DFT results

r2SCAN meta-GGA predicts that NH4Mg3AlSi3O10(OH)2 (space group P21) has a cell volume (52 atoms) of 509.1 Å³.
r2SCAN meta-GGA gives BaCu2Ge2 (space group P4/nmm) a unit-cell volume of 200.4 Å³ and a number of atoms in the cell of 10.